Formula & Space group & Theory & Remark & Result \\
\hline
B$_2$S$_3$ (boron trisulfide) & #36 & DFT (LDA) & - & unit cell volume (20 atoms) 271.2 Å³ \\
F6 N1 O2 Pd1 & #65 & r2SCAN+D3(BJ) & - & unit cell volume 242.8 Å³; number of formula units Z 2; volume per atom 12.14 Å³ \\
EuCuSnGe24Si32P5 & P1 & DFT (r2SCAN) & - & unit cell volume (64 atoms) 1361 Å³ \\
La3Zn3SiGe2 & R32 & DFT (LDA) & - & unit cell volume (hexagonal axes) 585.5 Å³; number of formula units Z 3; volume per atom 21.69 Å³ \\
Hg4SeS & R-3m & DFT (PBEsol) & - & unit cell volume (hexagonal axes) 826.4 Å³; number of atoms in the cell 36; volume per atom 22.96 Å³ \\
Cu4 Mn1 Sc5 & #123 & r2SCAN+rVV10 & - & unit cell volume (10 atoms) 171.7 Å³ \\
CrSeBr & Pmmn & DFT (r2SCAN) & - & unit cell volume (Z = 2) 150.8 Å³; volume per atom 25.13 Å³ \\
TiAlIr2Co8 & P-4m2 & SevenNet-0 (machine-learned potential) & - & unit cell volume (12 atoms) 145.0 Å³; volume per atom 12.08 Å³ \\
Bi1 O5 Sr3 & #1 & DFT (r2SCAN) & - & unit cell volume (18 atoms) 309.6 Å³ \\
BiIn7Sb24S48 & Cm & HSE06+D3 & - & unit cell volume 3914 Å³; number of atoms in the cell 160 \\
Ga2CS & I-42d & HSEsol & - & unit cell volume 246.9 Å³; number of formula units Z 4 \\
Br1 Cl2 Cs1 Sn1 & #123 & PET-OMat-S (machine-learned potential) & - & unit cell volume 187.7 Å³; number of formula units Z 1 \\
FePt (iron platinum) & #129 & hybrid DFT (HSE06) & doubtful: it relaxed to a cell whose proportions differ from the given one's by over 8% & unit cell volume (4 atoms) 56.36 Å³; volume per atom 14.09 Å³ \\
Fe1 Rh1 Zr4 & #97 & DFT (r2SCAN) & - & unit cell volume 234.2 Å³; number of formula units Z 2 \\
Cr3 Fe1 & #223 & MEAM (force field) & - & unit cell volume 99.82 Å³; number of formula units Z 2 \\
Al1 Ga2 Li3 O6 & #12 & SevenNet-0 (machine-learned potential) & - & unit cell volume 213.5 Å³; number of atoms in the cell 24; volume per atom 8.896 Å³ \\
Co4 Cu5 Ni1 & #10 & EAM (force field) & - & unit cell volume 114.1 Å³; number of atoms in the cell 10; volume per atom 11.41 Å³ \\
Ag1 As2 Li5 & #156 & hybrid DFT (HSE06) & - & unit cell volume 129.9 Å³; number of atoms in the cell 8 \\
Al2 P1 Sb1 & #160 & AM05 & - & unit cell volume (hexagonal axes) 296.6 Å³; number of formula units Z 3 \\
anatase TiO2 & I41/amd & PW91 & - & unit cell volume 140.1 Å³; number of formula units Z 4 \\
AgLiCdSiSeS3 & P1 & hybrid DFT (HSE06) & - & unit cell volume (8 atoms) 177.9 Å³ \\
Co2 Rh1 Ta1 & #123 & DFT (PBEsol) & - & unit cell volume 50.00 Å³; number of atoms in the cell 4 \\
AuO$_2$ (gold dioxide) & #227 & DFT (r2SCAN) & - & unit cell volume (48 atoms) 780.0 Å³ \\
Ca1 Ge1 Si1 Zn2 & #119 & SevenNet-0 (machine-learned potential) & - & unit cell volume 192.3 Å³; number of atoms in the cell 10 \\
Fe1 N3 Pt3 Ti6 V2 & #12 & MACE-MPA-0 (machine-learned potential) & - & unit cell volume 387.6 Å³; number of atoms in the cell 30; volume per atom 12.92 Å³ \\
La1 Si1 Te3 & #14 & r2SCAN+rVV10 & - & unit cell volume 641.8 Å³; number of formula units Z 4 \\
KBaBiWO6 & F-43m & DFT (r2SCAN) & - & unit cell volume 612.8 Å³; number of formula units Z 4 \\
PdSe (palladium monoselenide) & #135 & revPBE+D3 & - & unit cell volume (48 atoms) 933.1 Å³ \\
As3 Cd1 Fe1 Sb1 Sn2 & #8 & DFT (r2SCAN) & not the ground state & unit cell volume 450.0 Å³; number of atoms in the cell 16; volume per atom 28.12 Å³ \\
wurtzite indium mononitride & #186 & PBE+D3(BJ) & - & unit cell volume (4 atoms) 62.59 Å³ \\
C$_4$H$_5$N$_3$ & #15 & r2SCAN+rVV10 & - & unit cell volume 421.4 Å³; number of atoms in the cell 48 \\
Pt1 Rb2 Se2 & #71 & SevenNet-l3i5 (machine-learned potential) & - & unit cell volume 306.3 Å³; number of atoms in the cell 10; volume per atom 30.63 Å³ \\